DFT results

formula, symmetry, functional, remark, result
orthorhombic Sc2SeS2, Fddd, HSE06, -, magnetic moment per formula unit 0.00 μB
orthorhombic FeCo6Pd, Pmm2, PBEsol, another spin order may be lower, total magnetic moment per formula unit 12.70 μB
V-phase Sc2AlSi2, -, PBE, -, total magnetic moment 0.00 μB per formula unit
orthorhombic Ti2Ag3, Cmcm, HSE06, another spin order may be lower, magnetic moment 2.56 μB per formula unit